| compound | symmetry | case | method | result |
|---|---|---|---|---|
| Bi4TeSe2 | R-3m | - | r²SCAN+D4 | K0 35 GPa |
| Zr6NiSi2 | P-62m | - | r2SCAN meta-GGA | K0 127 GPa |
| monoclinic hafnia | #14 | Ti_i defect | DD-RSH-CAM | (+3/+4) defect level above the top of the valence band 2.76 eV; (+3/+4) defect level below the bottom of the conduction band 4.11 eV; (+2/+3) defect level above the top of the valence band 3.96 eV; (+2/+3) defect level below the bottom of the conduction band 2.91 eV; (+1/+2) defect level above the top of the valence band 4.88 eV; (+1/+2) defect level below the bottom of the conduction band 1.99 eV |
| Ca5Ag4Ga | #123 | - | r2SCAN meta-GGA | bare conduction-electron plasma energy Ep 5.47 eV; smallest eigenvalue of the unscreened plasma frequency tensor 4.59 eV; energy of the lowest plasmon mode 10.42 eV; plasmonic figure of merit −ε′/ε″ at 633 nm 1.1; solar absorptance αs (opaque) 29 %; light transmittance τv of a 10 nm layer 50 % |
| ordered Zn0.5Cd0.5Se0.25Te0.75 | #5 | - | Stillinger-Weber (force field) | lowest optical phonon frequency at Γ (imaginary shown as negative) 81.49 cm-1 |
| ZrAuCd2 | P4/mmm | on the lattice of ZrAuIn2 | PET-OMat-S (machine-learned potential) | lowest optical phonon frequency at Γ (imaginary shown as negative) 23.66 cm-1 |
| Pd5BH4 | #166 | - | r²SCAN with the coupling to phonons | γ (r2SCAN) 8.05 mJ/(mol K²) |
| LiRaYS3 | Cmcm | at 300 K | r2SCAN meta-GGA | upper cut-off frequency enclosing 50% of the integrated spectral thermal conductivity κ(ω) 49 cm-1; upper cut-off frequency enclosing 90% of the integrated spectral thermal conductivity κ(ω) 154 cm-1 |
| K3NpTi2Te6 | C2/m | - | r²SCAN+rVV10 shifted to the HSE06 gap | calculated absorption onset energy minus bandgap 0.47 eV; absorption threshold for vertical transitions at α = 10 μm⁻¹ 1.46 eV; direct absorption coefficient at 589 nm 18 per μm; η_max of an ideal 0.5 μm thick solar cell (direct transitions only) 18.1 % |
| Ca4BiSe2I | #139 | on the lattice of Ca4BiTe2I | r2SCAN meta-GGA | ⟨dNN⟩ 3.164 Å; average distance from the Se site to its 6 nearest neighbors 3.228 Å |
| 4H-silver | - | -2.4% uniaxial strain along [11-20] | r2SCAN meta-GGA | mean density of states in a window of roughly ±0.2 eV centred on EF 0.265 states/eV per atom; mean magnitude of the group velocity on the Fermi surface 14.29 10⁵ m/s; tension-positive uniaxial stress -2.541 GPa |
| TaZnGa2 | #65 | (001) surface | GGA-PBEsol | surface energy γ 1.59 J/m^2 |
| Cu3AuF8 | #2 | - | r2SCAN meta-GGA | average electron effective mass 18.00 m_e |
| Hf2Zr3Ge2Sb2 | Cmcm | - | r²SCAN+rVV10 | calculated bandgap 0.00 eV |
| PdGeSe | #14 | - | r2SCAN meta-GGA | heat of formation -0.43 eV atom⁻¹ |
| C7H15N3O6 | P1 | - | r²SCAN+rVV10 shifted to the HSE06 gap | refractive index at 20° from [001] at a wavelength of 589 nm 1.52; refractive index n at 40° from [010] (λ = 589 nm) 1.64; refractive index for 589 nm light polarised at an angle of 14° to the a-axis 1.67 |